First-principles data

| Crystal | Space group | Method | Result |
|---|---|---|---|
| SrPd2As2 | I4/mmm | PBE | volume of the conventional unit cell 203.9 Å³; number of atoms in the cell 10; volume per atom 20.39 Å³ |
| Hg2ZnS3 | Cmc21 | HSE06 | unit-cell volume (Z = 4) 569.0 Å³ |
| TaWSe₃Te | P3m1 | r2SCAN+D3(BJ) | conventional cell volume 135.1 Å³; number of formula units Z 1 |
| GePb₂Te₃ | P3̄m1 | vdW-DF3-opt1 | conventional cell volume (6 atoms) 187.4 Å³ |
| MnFeB₆ | Cm | r2SCAN | unit cell volume (Z = 2) 118.6 Å³ |
| Ni₁₉Si₁₂ | C2 | r2SCAN | cell volume (Z = 2) 706.2 Å³; volume per atom 11.39 Å³ |
| BaZnAsP | P4/nmm | r2SCAN+rVV10 | unit cell volume 187.6 Å³; number of formula units Z 2; volume per atom 23.45 Å³ |
| Ti₃Co₂Al₃ | P6̄2m | r2SCAN | volume of the unit cell (Z = 1) 115.8 Å³ |
| RhAgCu₄ | P4/mmm | r2SCAN | cell volume 77.15 Å³; number of formula units Z 1 |
| Mn₄B₆PoO₁₂ | I4̄3m | r2SCAN+U | cell volume V (Z = 2) 500.5 Å³ |
| SrMg2InSn | I4mm | SCAN | unit cell volume 275.1 Å³; number of formula units Z 2 |
| PbSi₅C₆ | P3m1 | PBE | unit cell volume (Z = 1) 140.4 Å³ |
| MgScSbO₅ | P2₁/c | r2SCAN | unit cell volume (Z = 4) 347.5 Å³ |
| YNbO₄ (yttrium niobate) | P2₁ | SevenNet-l3i5 (machine-learned potential) | unit cell volume (Z = 2) 150.4 Å³ |
| Cu₅Pt₇ | P3m1 | EAM (force field) | unit cell volume (Z = 1) 161.7 Å³; volume per atom 13.47 Å³ |
| MgZnSi2P4 | I-4 | r2SCANh | cell volume V (16 atoms) 317.8 Å³; volume per atom 19.86 Å³ |